compound	space group	theory	result
Sr2MgS3	Pnma	DFT-r2SCAN	unit cell volume 591.6 Å³; number of formula units Z 4; volume per atom 24.65 Å³
stannite SnCdCu$_{2}$S$_{4}$	-	DFT-r2SCAN	unit cell volume 339.8 Å³; number of formula units Z 2
Cu$_{6}$LaAs$_{2}$	P4/mmm	DFT-r2SCAN	unit cell volume 139.9 Å³; number of formula units Z 1; volume per atom 15.54 Å³
PuI$_{2}$Cl$_{6}$	C2/c	r2SCAN+rVV10	unit cell volume 1224 Å³; number of formula units Z 4
Zr$_{2}$ScN$_{3}$	C2/m	DFT-HSE06	unit cell volume 140.1 Å³; number of formula units Z 2
Pd$_{3}$Sc$_{2}$	Cmcm	DFT-r2SCAN	unit cell volume (Z = 4) 342.4 Å³
MoWO$_{5}$	Amm2	DFT-PBE	unit cell volume 188.3 Å³; number of atoms in the cell 14
SnNiAu$_{2}$	Fm$\bar{3}$m	DFT-PBEsol	unit cell volume (Z = 4) 263.8 Å³; volume per atom 16.49 Å³